DFT results

Within r2SCAN, PaRu3C (Pm-3m) is found to have a ρ of 12.65 g/cm^3, a decomposition energy ΔEd (compound minus competing phases) of 112 meV atom⁻¹, an E_coh of 6.91 eV atom⁻¹ and a DOS at EF of 0.55 per eV per atom.
Ti₃NbN₄ (P4/mmm, no. 123) was studied in PBEsol, where its calculated bandgap equals 0.00 eV.
MgZnO₂ (R3m, no. 160) was studied in PBEsol, where its static dielectric constant ε0 equals 7.7.
silver monobromide (AgBr) (C2/m, no. 12) was studied in HSE06, where its calculated lowest direct bandgap equals 2.61 eV, its ρ equals 5.28 g/cm^3 and its decomposition energy ΔEd (compound minus competing phases) equals 48 meV atom⁻¹. Measurements on AgBr (Fm-3m) find a density of 6.5 g/cm³ (298 K). Measurements on AgBr (phase not stated) find a smallest direct gap of 4.44 eV (4.2 K, exciton peak plus binding energy, optical absorption).